Computed values

| Crystal | Symmetry | Case | Method | Remark | Result | experimental value |
|---|---|---|---|---|---|---|
| cubic V3Si (100) covered by cubic YP (100) | - | - | r²SCAN+rVV10 | - | work of separation 2.10 J/m2; shortest interfacial contact distance 2.37 Å; contact potential difference Φ(YP) − Φ(V3Si) -0.0695 eV | - |
| HfVAg | P4/nmm | - | PET-OMAD-S (machine-learned potential) | - | elastic stiffness coefficient c44 29.49 GPa; ν_H 0.383; longitudinal sound velocity v_l (polycrystalline) 4.011 km s⁻¹; polycrystalline transverse sound velocity 1.745 km s⁻¹; Debye temperature from elastic constants 228.8 K | - |
| Fr2(NO2)(NO3) | Ima2 | - | HSE06 | - | theoretical smallest valence-to-conduction band separation at the same k-point 4.29 eV; theoretical E_g^SOC 4.24 eV; theoretical minimum vertical band gap in the presence of SOC 4.29 eV | - |
| C7H16B9N | Cc | - | r²SCAN+rVV10 | - | electron effective mass m_e* along the b direction 9.6 mₑ; effective mass m_n* for electrons 7° away from the c axis 11 mₑ | - |
| 2H-carborundum | - | +1.5% biaxial strain in the (11-20) plane | HSE06 | - | theoretical minimum direct band gap 5.063 eV | unstrained SiC (cubic, F-43m): smallest direct gap 6.0 eV (300 K) |
| DyZrSb | I4/mmm | - | r²SCAN+rVV10 | - | elastic tensor component C11 123 GPa; elastic tensor component C12 72.1 GPa; elastic tensor component C13 48.5 GPa; elastic tensor component C33 175 GPa; elastic tensor component C44 47.2 GPa; elastic tensor component C66 69.9 GPa | - |
| PbCd4S5 | I4/mmm | on the lattice of PbCd4Se5 | PBEsol | - | average DOS within approximately ±0.2 eV of the Fermi level 0.081 states/eV per atom | - |
| amorphous HfSrScOxNy (Hf:Sr:Sc = 64:22:14, O:N = 82:18) | - | - | r²SCAN+rVV10 | a learned potential made the glass | specific heat capacity in the harmonic approximation at 100 K 0.138 J g⁻¹ K⁻¹; specific heat capacity in the harmonic approximation at 150 K 0.198 J g⁻¹ K⁻¹; specific heat capacity in the harmonic approximation at 200 K 0.245 J g⁻¹ K⁻¹; specific heat capacity in the harmonic approximation at 250 K 0.279 J g⁻¹ K⁻¹; specific heat capacity in the harmonic approximation at 300 K 0.304 J g⁻¹ K⁻¹; specific heat capacity in the harmonic approximation at 400 K 0.335 J g⁻¹ K⁻¹ | - |